DFT results

* monoclinic CuTi2O5 [C2/c, No. 15]: r²SCAN+U cell volume (Z = 4) 339.8 Å³, volume per atom 10.62 Å³